Computed values

Q: What does r²SCAN+U give for monoclinic cobalt metavanadate [P2₁/c, No. 14]?
A: The convex hull distance ΔE_hull is 32 meV/atom and the mass density is 4.60 g/cm^3.

Task: estimate the r2SCAN result for a-Fe₂NiB (remark: a learned potential made the glass).
Answer: ρ 7.56 g/cm^3